First-principles data

With r²SCAN, we obtain for CoNi2B (Pnma) a cell volume V (Z = 4) of 147.8 Å³ and a volume per atom of 9.240 Å³.
Calculations on monoclinic InMn2CuS4 (Pm) with r²SCAN yield a volume of the conventional unit cell (8 atoms) of 170.7 Å³.
Calculations on Li2Cu2MoS4 (I-42m) with GGA-PBE yield a cell volume V (18 atoms) of 336.4 Å³ and a volume per atom of 18.69 Å³.
With r²SCAN, we obtain for monoclinic NaLiAlTiP3O12 (C2) a cell volume V of 885.4 Å³, a number of formula units Z of 4 and a volume per atom of 11.65 Å³.